Simulation summary

Q: What does r2SCAN meta-GGA give for Au3Ge2Sr (C2/m)?
A: The imaginary part of the interband dielectric function at 3 eV is 9.8 and the imaginary part of the interband dielectric function at 5 eV is 6.3.